At the r2SCAN+U and HSE06 level, Y₂CrVO₈ in F222, #22 shows a maximum thickness-shear electromechanical coupling coefficient k² of 1.2 %, a max. e31,f (clamped film) of 0.58 C m⁻² and a (e31,f²/ε)_max of 2.2 GPa. At the r2SCAN level, cubic boron phosphide shows a maximum thickness-shear electromechanical coupling coefficient k² of 0.1 %, a max. e31,f (clamped film) of 0.13 C m⁻² and a (e31,f²/ε)_max of 0.2 GPa. According to r2SCAN, ZnInGaSeS3 in P1 has a maximum thickness-shear electromechanical coupling coefficient k² of 1.9 %, a max. e31,f (clamped film) of 0.25 C m⁻² and a (e31,f²/ε)_max of 0.74 GPa. According to r2SCAN, Mg3BeAl8O16 in P63mc has a maximum thickness-shear electromechanical coupling coefficient k² of 0.0 %, a max. e31,f (clamped film) of 0.06 C m⁻² and a (e31,f²/ε)_max of 0.05 GPa. According to r2SCAN+rVV10 and HSE06, KCeSiS₄ in P2₁, #4 has a maximum thickness-shear electromechanical coupling coefficient k² of 5.2 %, a max. e31,f (clamped film) of 0.36 C m⁻² and a (e31,f²/ε)_max of 1.5 GPa.